First-principles data

[HSE06] bismutocolumbite (BiNbO₄): volume of the unit cell = 335.5 Å³, number of atoms in the cell = 24
[r²SCAN] Rb₇Au₅H₂ (Immm, No. 71): volume of the unit cell = 920.1 Å³, number of formula units Z = 2